Within r2SCAN shifted to the HSE06 gap, GaInBa2O5 (Cmc2_1, no. 36) is found to have a direct absorption edge (α = 1 μm⁻¹) of 3.88 eV, a theoretical absorption threshold measured from the band-gap energy of 0.14 eV, a direct absorption edge (α = 10 μm⁻¹) of 5.23 eV, an α at 589 nm (direct transitions only) of 0.00 per μm and a η_max of an ideal 0.5 μm thick solar cell (direct transitions only) of 0.2 %. WMnLi2O6 (R3, no. 146) was studied in r2SCAN+U shifted to the HSE06 gap, where its direct absorption edge (α = 1 μm⁻¹) equals 2.81 eV, its theoretical absorption threshold measured from the band-gap energy equals 0.10 eV, its direct absorption edge (α = 10 μm⁻¹) equals 3.14 eV, its α at 589 nm (direct transitions only) equals 0.00 per μm and its η_max of an ideal 0.5 μm thick solar cell (direct transitions only) equals 6.5 %. Pr3Si2S8Br (C2/c, no. 15) was studied in r2SCAN shifted to the HSE06 gap (remark: 4f levels left out), where its direct absorption edge (α = 1 μm⁻¹) equals 3.91 eV, its theoretical absorption threshold measured from the band-gap energy equals 0.23 eV, its direct absorption edge (α = 10 μm⁻¹) equals 4.22 eV, its α at 589 nm (direct transitions only) equals 0.00 per μm and its η_max of an ideal 0.5 μm thick solar cell (direct transitions only) equals 0.1 %. Within r2SCAN shifted to the HSE06 gap, Bi2CaO4 (C2/m, no. 12) is found to have a direct absorption edge (α = 1 μm⁻¹) of 3.59 eV, a theoretical absorption threshold measured from the band-gap energy of 0.68 eV, a direct absorption edge (α = 10 μm⁻¹) of 4.47 eV, an α at 589 nm (direct transitions only) of 0.00 per μm and a η_max of an ideal 0.5 μm thick solar cell (direct transitions only) of 1.2 %.